| formula | symmetry | method | result |
|---|---|---|---|
| Ti8CN3 | C2/m | r2SCAN | average Ti Bader charge 0.98 e; average C Bader charge -2.10 e; average N Bader charge -1.88 e |
| C8H14O6 | P2_1, no. 4 | r²SCAN+rVV10 | average C Bader charge 0.57 e; average H Bader charge 0.17 e; average O Bader charge -1.16 e |
| Mo13 Ta3 | Amm2, no. 38 | r2SCAN | average Ta Bader charge 0.52 e; average Mo Bader charge -0.12 e |
| YPd9Ag2 | P4/mmm | r2SCAN | average Y Bader charge 1.74 e; average Pd Bader charge -0.23 e; average Ag Bader charge 0.17 e |
| C3 N1 Nb6 | R3, no. 146 | r2SCAN | average Nb Bader charge 1.25 e; average C Bader charge -1.91 e; average N Bader charge -1.76 e |
| CmFeAsO | P4/nmm, no. 129 | r2SCAN | Bader partial charge averaged over Cm sites 1.96 e; average Fe Bader charge 0.50 e; average As Bader charge -1.14 e; average O Bader charge -1.32 e |
| Ni2VTeSe2 | P21/m | r²SCAN+rVV10 | average Ni Bader charge 0.05 e; average V Bader charge 1.27 e; average Te Bader charge -0.14 e; average Se Bader charge -0.61 e |
| F2 O2 Sn3 | Pnma, no. 62 | r²SCAN+rVV10 | average Sn Bader charge 1.43 e; average O Bader charge -1.33 e; average F Bader charge -0.82 e |